- monolayer BiOI/NbSe2 interface: r²SCAN+rVV10 with HSE06 band edges (remark: this method failed a lab check: a barrier's change between two contacts, against spectra) hole barrier 1.18 eV
- scandium monotelluride (ScTe) in #187: r²SCAN+rVV10 states at the Fermi level per eV per atom of its element (Sc 3d) 0.56, states at the Fermi level per eV per atom of its element (Te 5s) 0.002, states at the Fermi level per eV per atom of its element (Te 5p) 0.023
- CaGe2Ru2 in #139: DFT (r2SCAN) net magnetic moment 0.00 μB per atom
- Cu3F9Rh in #9: hybrid DFT (HSE06) sizes of the largest moments within atomic spheres (Cu) 0.83 μB
- NiTaTi2 in #123: PET-OMat-S (machine-learned potential) volume 15.6 Å³ per atom
- B2ScW in #38: DFT (LDA) formation energy -0.61 eV per atom
- LuFe2P2 in I4/mmm: DFT (r2SCAN) formation energy -0.86 eV per atom
- Cl8CsGa2Tl in #148: r²SCAN+rVV10 electron mass (in the ab plane) 0.57 m_e, electron mass (along c) 0.73 m_e
- Cu3F4H2O2 in #14: DFT (r2SCAN) rms displacement at 298 K (Cu, a) 0.089 Å, rms displacement at 298 K (Cu, b) 0.097 Å, rms displacement at 298 K (Cu, c) 0.080 Å, rms displacement at 298 K (O, a) 0.089 Å, rms displacement at 298 K (O, b) 0.092 Å, rms displacement at 298 K (O, c) 0.086 Å
- Fr4Au4Se3S in Imm2, at 4.5 GPa: DFT (r2SCAN) longest distance from Se to its first shell of neighbours 2.425 Å, change in volume -17.25 %
- tantalum monophosphide (TaP) in #109, n-type conduction: r²SCAN + SOC (remark: The undoped crystal's own electrons and holes change the coefficient by 10 μV/K or more up to 10²⁰ per cm³ at 300 K, up to 10²⁰ at 600 K and up to 10²¹ at 900 K, and the second set's often at heavier doping and lower temperature too. Those values hang on the overlap, and on giving electrons and holes the same relaxation time. r2SCAN can close a real gap. HSE06 gives these bands no gap) Seebeck coefficient at 300 K (doping 1e+18 per cm³) -13 μV/K, Seebeck coefficient at 300 K (doping 1e+19 per cm³) -22 μV/K, Seebeck coefficient at 300 K (doping 1e+20 per cm³) -78 μV/K, Seebeck coefficient at 300 K (doping 1e+21 per cm³) -56 μV/K
- I-4 Zr3Te(100) on P4mm PbTiO3(100): r²SCAN+rVV10 with HSE06 band edges (remark: this method failed a lab check: a barrier's change between two metals on one substrate) electron barrier 0.215 eV, hole barrier 2.64 eV
- LaOS(201) [Cmce] on a SrHCl(001) [P4/nmm] substrate: r²SCAN+rVV10 with HSE06 band edges valence offset (film less substrate) 1.85 eV, conduction offset (film less substrate) -0.67 eV
- AgAuFrKTe2 in #156, 1 + 1 superlattice: PET-MAD-S 1.6 (machine-learned potential) shear modulus (Hill average) 9.10 GPa, Young's modulus (Hill average) 23.58 GPa, highest zone-centre vibration of the computed cell 137.6 cm⁻¹, Poisson's ratio (Hill average) 0.295, longitudinal speed of sound in a polycrystal 2.197 km/s, transverse speed of sound in a polycrystal 1.184 km/s
- AlSi3Sr3 in #12: DFT (r2SCAN) reflectance (450 nm) 44 %, reflectance (550 nm) 44 %, reflectance (633 nm) 43 %, reflectance (650 nm) 42 %
- MgPt4Sb4Y3 in #215: hybrid DFT (HSE06) density of states within about 0.4 eV of the Fermi level 0.225 states/eV per atom
- PtSbZr in #62: DFT (r2SCAN) interband ε2 (3 eV) 15, interband ε2 (5 eV) 9.4
- barium yttrium oxide (BaY2O4) in #62, Ba 3d core level, reference: barium, in space group 229: DFT (r2SCAN) binding energy from the valence band top 777.84 eV, binding energy shift -2.66 eV, initial state part of the shift -4.39 eV, screening part of the shift 1.73 eV
- Ni6SnSb in P-6m2, 1 + 1 superlattice: r²SCAN-L density of states within about 0.4 eV of the Fermi level 0.783 states/eV per atom
- F-43m InP(110) on F-43m ZnSe(110): r²SCAN+rVV10 with dielectric-dependent hybrid r²SCAN band edges valence offset (film less substrate) 0.76 eV
- Ba3Cd2Li5 in #127: r²SCAN with the coupling to phonons Sommerfeld coefficient γ in r2SCAN, with any correction for spin-orbit coupling 31.33 mJ/(mol K²)
- B2Nb2V in #127: DFT (r2SCAN) resistivity times mean free path along worst axis 16.6 ×10⁻¹⁶ Ω m²
- CsI6NaNp in #163: r²SCAN+U energy above hull 43 meV/atom, density 3.99 g/cm³
- amorphous Si70B15La15 oxide: r²SCAN+rVV10 (remark: a learned potential made the glass) density 2.971 g/cm³, Young's modulus 67.886 GPa, mean coordination of the cations 4.271, mean bond length 1.797 Å, formation energy -3.036 eV/atom
- CaMg3O12Si4 in #5: hybrid DFT (HSE06) electronic permittivity 2.73, refractive index 1.65, birefringence 0.024, reflectance below the gap 0.060, electronic polarisability 18.9 Å³ per formula unit
- As2GaIn4Sb3 in #119: MACE-MPA-0 (machine-learned potential) formation energy -0.16 eV per atom
- Sr2TaN3 in Cmc21, interstitial N: hybrid DFT (HSE06) transition level above valence band (+1/0) 0.00 eV, transition level below conduction band (+1/0) 3.28 eV, transition level above valence band (0/-1) 2.04 eV, transition level below conduction band (0/-1) 1.24 eV
- MgRu2Y2 in #15: DFT (r2SCAN) field gradient Vzz (Y) 5.36 ×10²¹ V/m², field gradient's asymmetry (Y) 0.54, field gradient Vzz (Mg) -2.00 ×10²¹ V/m², field gradient's asymmetry (Mg) 0.41, quadrupole coupling size (Mg) 9.64 MHz, highest NQR line (Mg) 2.81 MHz
- La2Cu4GaAl3 in P-4m2: DFT (r2SCAN) states at the Fermi level 0.68 per eV per atom
- Cr3V in #63: DFT (r2SCAN) magnetisation 0.12 T, spin polarisation at Fermi level -58 %
- Pd3Te4 in #12: DFT (r2SCAN) interband ε2 (0.5 eV) 97, interband ε2 (0.75 eV) 83, interband ε2 (1 eV) 50, interband ε2 (1.25 eV) 38, interband ε2 (1.5 eV) 28, interband ε2 (2 eV) 14
- Fe5Ir in #123: DFT (r2SCAN) plasma frequency 5.31 eV, rms Fermi velocity 5.43 ×10⁵ m/s, resistivity times mean free path 11.1 ×10⁻¹⁶ Ω m², lowest plasma frequency 5.07 eV, highest plasma frequency 5.43 eV, resistivity times mean free path along best axis 10.1 ×10⁻¹⁶ Ω m²